Computed values

Q: What does r2SCAN + spin-orbit coupling give for MgBa3Si2O8 (P-3, No. 147)?
A: The spin-orbit-induced spin splitting in the valence band is 0.00 meV, the VB spin-splitting coefficient α is 0.00 eV Å, the spin splitting of the conduction band is 0.00 meV and the spin-splitting parameter α of the conduction band is 0.00 eV Å.

Q: What does r2SCAN shifted to the HSE06 gap give for Zn3Cs2SiP4 (C222, No. 21)?
A: The theoretical energy difference ΔE (absorption onset minus band gap) is 1.03 eV, the direct absorption onset at α = 10 μm⁻¹ is 3.10 eV, the direct optical absorption coefficient α at λ = 589 nm is 0.63 per μm and the η_max of an ideal 0.5 μm thick solar cell (direct transitions only) is 12.7 %.

Task: estimate the DFT-r2SCAN result for PuCrGa2O8 (Cmmm, No. 65).
Answer: unsigned on-site spin magnetic moment (Cr, w/ SOC) 1.67 μ_B, unsigned on-site spin magnetic moment (Pu, w/ SOC) 2.06 μ_B and net μ_spin (SOC) 3.89 μB per formula unit

Task: estimate the DFT-HSE06 result for hexagonal GaYO3 (P6_3cm, No. 185).
Answer: theoretical E_g (direct) 4.73 eV and theoretical band gap with SOC 4.71 eV

Q: What does r2SCAN + spin-orbit coupling give for holes in half-Heusler TiRhSb (F-43m) (remark: The undoped crystal's own electrons and holes change the coefficient by 10 μV/K or more up to 10¹⁹ per cm³ at 900 K, and the second set's often at heavier doping and lower temperature too. Those values hang on the gap, and on giving electrons and holes the same relaxation time)?
A: The maximum power factor per unit relaxation time (PF/τ) at 300 K is 15 ×10¹⁰ W/(m K² s), the maximum power factor per unit relaxation time (PF/τ) at 600 K is 48 ×10¹⁰ W/(m K² s) and the maximum power factor per unit relaxation time (PF/τ) at 900 K is 87 ×10¹⁰ W/(m K² s).

Q: What does DFT-r2SCAN give for Sr3O2F (Cmcm, No. 63)?
A: The bare intraband plasma frequency ħω_p is 1.77 eV, the smallest principal value of unscreened ħω_p is 1.00 eV, the energy of the lowest plasmon mode is 1.61 eV, the onset of interband transitions is 4.79 eV, the optical transparency window width ΔE above the plasmon is 3.18 eV and the total solar absorptance of an opaque surface is 72 %.

Q: What does r2SCAN + spin-orbit coupling give for electron carriers in Pt2HfMgSb2 (I-42d, No. 122) (remark: The undoped crystal's own electrons and holes change the coefficient by 10 μV/K or more up to 10¹⁸ per cm³ at 300 K, up to 10¹⁹ at 600 K and up to 10²⁰ at 900 K, and the second set's often at heavier doping and lower temperature too. Those values, of which some even have their sign reversed, hang on the gap, and on giving electrons and holes the same relaxation time. HSE06 gives these bands a gap of 0.07 eV)?
A: The thermopower at 900 K for a doping level of 1e+18 cm⁻³ is 25 μV K⁻¹, the thermopower at 900 K for a doping level of 1e+19 cm⁻³ is -21 μV K⁻¹ and the thermopower at 900 K for a doping level of 1e+20 cm⁻³ is -130 μV K⁻¹.

Task: estimate the DFT-r2SCAN result for CdLi2SiO4 (Pnma, No. 62) (temperature: 300 K).
Answer: a-axis lattice thermal conductivity of a single 100 nm grain 2.3 W m⁻¹ K⁻¹, intragrain lattice thermal conductivity along b for a grain size of 100 nm 5.4 W m⁻¹ K⁻¹ and lattice thermal conductivity along the c axis within a single 100 nm grain 3.3 W m⁻¹ K⁻¹

Q: What does PET-OMat-S (machine-learned potential) give for Mg4PdRh (Cmmm)?
A: The ΔE_f is -0.46 eV atom⁻¹.

Task: estimate the MACE-MPA-0 (machine-learned potential) result for Mg4Ta2O9 (P-3) (remark: doubtful).
Answer: isotropic shear modulus μ (Hill approximation) 55.74 GPa, Hill Young's modulus E_H 143.5 GPa, energy measured from that of the P-3c1 ordering with an unlike-pair fraction of 50% 191.0 meV per atom, Poisson's ratio from the Hill-averaged bulk and shear moduli 0.287, aggregate compressional wave velocity V_P 5.697 km s⁻¹ and polycrystalline transverse sound velocity 3.111 km s⁻¹

Task: estimate the DFT-r2SCAN result for Ga2IrRhY2 (Pmc2_1, No. 26).
Answer: mean imaginary dielectric constant ε₂ due to interband transitions at wavelengths of 800 to 2500 nm 29

Task: estimate the DFT-r2SCAN result for Pd2Ta4N (Fd-3m, No. 227).
Answer: perceptual lightness L* 78, a* coordinate in CIELAB color space -2, b* coordinate in CIELAB colour space 5 and CIELAB chroma C* 6

Task: estimate the r2SCAN with HSE06 band edges result for Cl on the S site in Sr2P2S6 (P2_1/c, No. 14) (crystallographic site 4e at (0.36, 0.5, 0.26), synthesis conditions most favoring the defect) (remark: further charges may be stable).
Answer: ΔH_f (E_F = E_VBM + E_g/2) 1.55 eV

Task: estimate the DFT-HSE06 result for the (0001) face of CdI2-type HfSe2 (terminated by Se over Hf, from the bulk band edges).
Answer: conduction band minimum below the vacuum level 4.90 eV

Q: What does PBEsol+DMFT give for a neutral C vacancy (next to 1 Mo and 3 Si) in MoSi7C8 (I-4m2) (32-atom cell)?
A: The maximum long-time d-shell magnetic moment in the paramagnetic phase is 1.142 μ_B and the largest instantaneous d-shell moment m_inst is 2.056 μ_B.

Q: What does DFT-r2SCAN give for Ga2V5C3 (R-3m, No. 166)?
A: The 3d-projected electron count per V site in the occupied bands is 3.9, the mean energy of the filled vanadium 3d states measured from the Fermi level is -2.94 eV, the 4s-projected electron count per Ga site in the occupied bands is 1.2, the mean energy of the filled gallium 4s states measured from the Fermi level is -6.68 eV, the 4p-projected electron count per Ga site in the occupied bands is 2.3 and the mean energy of the filled gallium 4p states measured from the Fermi level is -3.58 eV.

Task: estimate the DFT (LDA) result for YCsO2 (P6_3/mmc, No. 194) (remark: doubtful: it includes the strain energy of another functional's geometry).
Answer: ΔE_f -3.00 eV atom⁻¹

Task: estimate the DFT-PBEsol result for Ru2CaS4O2 (C2, No. 5).
Answer: calculated density 4.581 g cm⁻³, average nearest-neighbor distance ⟨d_NN⟩ 2.148 angstrom, cell parameter a 5.978 angstrom, b-axis lattice constant 10.01 angstrom, lattice constant c 4.888 angstrom and conventional unit cell angle β 93.83 °

Q: What does DFT-HSE06 give for PbZnK2O4 (P2/m, No. 10)?
A: The lowest Γ-point phonon frequency excluding acoustic modes (imaginary reported as negative) is 82.49 cm⁻¹.

Task: estimate the DFT-r2SCAN result for In2ZrSc9 (P4/mmm, No. 123).
Answer: stiffness matrix element C11 93.0 GPa, stiffness matrix element C12 42.3 GPa, stiffness matrix element C13 54.7 GPa, stiffness matrix element C33 89.4 GPa, stiffness matrix element C44 55.4 GPa and stiffness matrix element C66 50.9 GPa

Task: estimate the r2SCAN+rVV10 result for RhNaCs2Cl6 (Fm-3m, No. 225).
Answer: average atomic basin volume of cesium from Bader analysis 34.9 Å^3, average atomic basin volume of sodium from Bader analysis 8.9 Å^3, average atomic basin volume of rhodium from Bader analysis 13.2 Å^3 and average atomic basin volume of chlorine from Bader analysis 28.8 Å^3

Q: What does DFT-r2SCAN give for GaZn2PtLa (Imm2, No. 44)?
A: The worst-axis resistivity scaling figure of merit ρ_0 × λ is 19.3 ×10⁻¹⁶ Ω m².

Task: estimate the DFT-r2SCAN result for CaNiCu2 (R-3m).
Answer: interband ε_2 at 0.5 eV 86, interband ε_2 at 0.75 eV 48, interband ε_2 at 1 eV 34, interband ε_2 at 1.25 eV 24, interband ε_2 at 1.5 eV 19 and interband ε_2 at 2 eV 16

Q: What does DFT-r2SCAN give for ZnLa2O2 (I4/mmm, No. 139)?
A: The density of electronic states at ε_F is 0.50 per eV per atom.